Calculated properties

## Au5Ag5Sn2 (C2/m), Cd substituting for Au (next to 7 Ag, 3 Au and 2 Sn), 1 in 15
r2SCAN+SOC results
remark: doubtful: it includes the strain energy of another functional's geometry
ΔE_sub: 0.0 eV

## RhZnCuO₄ (Imma), at 300 K
r²SCAN results
50% quantile of the κL-weighted phonon frequency distribution for a 100 nm grain size: 92 cm⁻¹
90% quantile of the κL-weighted phonon frequency distribution for a 100 nm grain size: 221 cm⁻¹

## P-4m2 InGaSb2(100) [zincblende (110)] on F-43m GaSb(110)
r2SCAN+rVV10 results
work of separation: 1.31 J m⁻²
shortest interatomic distance across the interface: 2.63 angstrom
interfacial dipole: 0.0240 eV

## RuNiZrSc (Pmmm)
r²SCAN results
elastic constant C11: 255 GPa
elastic constant C12: 108 GPa
elastic constant C13: 102 GPa
elastic constant C22: 247 GPa
elastic constant C23: 111 GPa
elastic constant C33: 228 GPa

## Co₄Mn₃Cr (I4/mmm)
r²SCAN results
chromium site moment: -2.45 μB
cobalt site moment: 1.55 μB

## SnMnLaSrO₆ (P1)
r2SCAN+U results
magnetic ordering (Curie) temperature: 23 K
mean-field estimate of the ordering temperature: 31 K
Weiss temperature: 30 K
energy width of the spin-wave spectrum: 6.9 meV
quadratic spin-wave dispersion coefficient: 19 meV Å²
exchange stiffness A: 0.24 pJ/m

## Sr2PdCu (R3m), -2% biaxial strain in the (11-20) plane
PBEsol results
lowest optical-branch frequency at the BZ center (negative for an imaginary mode): 74.82 cm⁻¹

## CeLiRb₂I₆ (Fm-3m)
r2SCAN+U results
average Bader volume of Rb: 36.0 Å^3
average Bader volume of Li: 4.2 Å^3
average Bader volume of Ce: 21.8 Å^3
average Bader volume of I: 57.1 Å^3

## Y2Sc4S9 (P-3c1)
HSE06 results
ε∞: 6.15
refraction index: 2.48
birefringence δ: 0.010
reflectivity below the band gap: 0.181
electronic dipole polarizability: 51.0 Å³ per formula unit

## WMg₃N₄ (Pmn2₁), carbon atom occupying a nitrogen lattice site (C_N), site 4b at 0.23 0.68 0.6
HSE06 results
ε(+1/0) − Ev: 0.90 eV
Ec − ε(+1/0): 3.93 eV
ε(0/-1) − Ev: 1.68 eV
Ec − ε(0/-1): 3.14 eV

## ScPtₓNi₁₋ₓSn (x = 0.476) (P-62m), chemically disordered alloy
r²SCAN results
average nearest-neighbor distance d(Sc–Pt): 2.89 angstrom
average nearest-neighbor distance d(Sc–Ni): 2.88 angstrom
average nearest-neighbor distance d(Pt–Sn): 2.74 angstrom
average nearest-neighbor distance d(Ni–Sn): 2.65 angstrom

## Ru2AsP3 (Pm)
r²SCAN results
hole effective mass along a direction 3° from [10−1]: 0.23 m0
b-axis hole mass mh,b: 0.34 m0
hole effective mass along a direction 5° from [101]: 0.52 m0

## Ru2CuO6 (P42/mnm)
PBEsol+DMFT results
maximum long-time d-shell magnetic moment in the paramagnetic phase: 0.469 μB
maximum equal-time d-shell moment: 1.744 μB
mass enhancement factor: 1.528

## CoZrGe₂ (P4/nmm)
r²SCAN results
computed band gap Eg: 0.0 eV

## ordered BaTe₀.₂₅Se₀.₇₅ (Pmmm)
r2SCAN+rVV10 results
Se a-axis RMS displacement at 298 K: 0.110 angstrom
rms vibrational amplitude of Se in the b direction at 298 K: 0.115 angstrom
u_rms of Se along c at 298 K: 0.111 angstrom

## C₁₂H₁₈N₄ (P2₁/c)
r2SCAN+rVV10 results
density-of-states mass of conduction electrons: 7.5 m0
Nc at 300 K: 5.2e+20 per cm³
energy difference between the first and second conduction bands: 0.00 eV
hole effective mass: 8.0 m0
density of states effective mass of holes: 9.1 m0
valence band effective density of states Nv at 300 K: 6.9e+20 per cm³

## YSrSe₂F (P4/nmm), (101) face, 7.8 Å film
HSE06 results
conduction band minimum below the vacuum level: 2.4 eV

## P-4m2 AlInAs2(001) [zincblende (100)] on I-42d MgGeAs2(001)
r2SCAN+rVV10 with dielectric-dependent hybrid r2SCAN band edges results
remark: not checked against measurements
valence-band offset (film minus the substrate): -0.03 eV
conduction-band offset (film minus the substrate): -0.12 eV

## Mg₂OSe (Pmmn), at 600 K
r²SCAN results
lattice thermal conductivity κL in the a direction: 3.2 W/m-K
lattice thermal conductivity along the b axis: 5.7 W/m-K
lattice thermal conductivity κl in the c direction: 2.8 W/m-K

## ZnRuLa₂ (P2₁/m), inner-shell 3d5/2 electrons of Ru atoms
HSE06 results
EB referred to the Fermi level: 277.16 eV

## NiCaGe₂ (Cmcm)
r²SCAN results
D_calc: 5.56 g/cc
energy relative to competing phases: -12 meV atom⁻¹
E_coh per atom: 4.19 eV/atom
density of states at the Fermi energy: 0.42 per eV per atom

## PuPb₂CsO₆ (R3)
r2SCAN+U results
Cs 5p orbital occupancy per atom: 5.9
DOS-weighted average of E − E_VBM over occupied Cs 5p states: -7.17 eV
Pb 6s orbital occupancy per atom: 1.7
DOS-weighted average of E − E_VBM over occupied Pb 6s states: -5.61 eV
Pb 6p orbital occupancy per atom: 0.9
DOS-weighted average of E − E_VBM over occupied Pb 6p states: -2.78 eV

## Pm-3m Ti3InN(110) on R-3m LaSb5O12(10-14)
r2SCAN+rVV10 results
shortest interatomic distance across the interface: 1.80 angstrom

## In₃Co₂Nb₃ (P-62m)
r²SCAN results
density of states N(E) averaged over approximately EF ± 0.2 eV: 0.382 states/eV per atom
spin polarisation in the vicinity of the Fermi level: 2.75 %
max. atomic spin moment ms: 1.270 μB